When In₆GaSn in P1̄ is calculated with r2SCAN, the density of electronic states at εF is 0.42 per eV per atom.